First-principles data

| Compound | Space group | System | Method | Energy relative to the R-3m order [meV/atom] |
|---|---|---|---|---|
| Pb2SnCdTe4 | R3m | ordering with R3m symmetry, 30% of pairs unlike | DFT-PBEsol | 2.163 |